Computed values

Ba4 Ir3 O10 [Cmce] was studied in HSE06, where its sizes of the largest moments within atomic spheres (Ir) equals 0.54 μB and its sizes of the largest moments within atomic spheres (O) equals 0.13 μB. Within HSE06, Fe1 I4 Li1 [P-42c] is found to have a sizes of the largest moments within atomic spheres (Fe) of 3.90 μB and a sizes of the largest moments within atomic spheres (I) of 0.12 μB. Co2 F8 Ni1 Sr1 [P2/m] was studied in HSE06, where its sizes of the largest moments within atomic spheres (Co) equals 2.64 μB and its sizes of the largest moments within atomic spheres (Ni) equals 1.76 μB. Ba2 F8 La1 [I4/mmm] was studied in HSE06, where its sizes of the largest moments within atomic spheres (F) equals 0.36 μB. Fe1 H5 N1 O10 P3 [C2/c] was studied in HSE06, where its sizes of the largest moments within atomic spheres (Fe) equals 4.13 μB. Within HSE06, Br1 Pa2 Se4 [Ima2] is found to have a sizes of the largest moments within atomic spheres (Pa) of 0.92 μB. Within HSE06, CuTiO3 [P-1] is found to have a sizes of the largest moments within atomic spheres (Cu) of 0.75 μB and a sizes of the largest moments within atomic spheres (O) of 0.11 μB. Ca1 Co1 O5 Po1 [C2/c] was studied in HSE06, where its sizes of the largest moments within atomic spheres (Co) equals 2.46 μB. Within HSE06, SrFeRuO6 [P312] is found to have a sizes of the largest moments within atomic spheres (Fe) of 2.65 μB, a sizes of the largest moments within atomic spheres (Ru) of 1.59 μB and a sizes of the largest moments within atomic spheres (O) of 0.11 μB. Within HSE06, Fe1 Gd1 O6 Te1 [P-31c] is found to have a sizes of the largest moments within atomic spheres (Gd) of 6.89 μB and a sizes of the largest moments within atomic spheres (Fe) of 4.06 μB. Y2Co2SnSiC [Cm] was studied in HSE06, where its sizes of the largest moments within atomic spheres (Co) equals 1.41 μB. Ni3 O8 Rb8 [C2/m] was studied in HSE06, where its sizes of the largest moments within atomic spheres (Ni) equals 1.80 μB and its sizes of the largest moments within atomic spheres (O) equals 0.39 μB. Within HSE06, Ba2 Cr1 Hf1 O6 [I4/mmm] is found to have a sizes of the largest moments within atomic spheres (Cr) of 1.71 μB. Within HSE06, Fe1 O8 P2 Sr1 Zn1 [P-1] is found to have a sizes of the largest moments within atomic spheres (Fe) of 3.43 μB. Mn1 O4 Ta1 [P-1] was studied in HSE06, where its sizes of the largest moments within atomic spheres (Mn) equals 3.32 μB. Br8 Ce1 Pu2 [Cm] was studied in HSE06, where its sizes of the largest moments within atomic spheres (Pu) equals 5.24 μB and its sizes of the largest moments within atomic spheres (Ce) equals 0.99 μB. Mn1 O9 Sn2 Sr3 [P-3m1] was studied in HSE06, where its sizes of the largest moments within atomic spheres (Mn) equals 2.62 μB. Within HSE06, CoBr2 [P-3m1] is found to have a sizes of the largest moments within atomic spheres (Co) of 2.68 μB and a sizes of the largest moments within atomic spheres (Br) of 0.11 μB. As measured, it has an ordered moment of 2.8 μB (hexagonal, for Co, neutron diffraction). Fe1 Mn1 O6 Sb1 [P4_2nm] was studied in HSE06, where its sizes of the largest moments within atomic spheres (Fe) equals 4.05 μB and its sizes of the largest moments within atomic spheres (Mn) equals 2.67 μB. Al1 Ba1 Ir1 O6 [P312] was studied in HSE06, where its sizes of the largest moments within atomic spheres (Ir) equals 0.73 μB and its sizes of the largest moments within atomic spheres (O) equals 0.19 μB. Within HSE06, Br6 Fr2 W1 [Fm-3m] is found to have a sizes of the largest moments within atomic spheres (W) of 1.35 μB. Bi1 Ir1 O6 Rh1 [P4_2nm] was studied in HSE06, where its sizes of the largest moments within atomic spheres (Ir) equals 0.48 μB and its sizes of the largest moments within atomic spheres (O) equals 0.11 μB. Ca1 Cr2 O8 P2 [P-1] was studied in HSE06, where its sizes of the largest moments within atomic spheres (Cr) equals 3.15 μB. Within HSE06, H6 Mg1 Mn1 Rb2 [P-3m1] is found to have a sizes of the largest moments within atomic spheres (Mn) of 0.81 μB.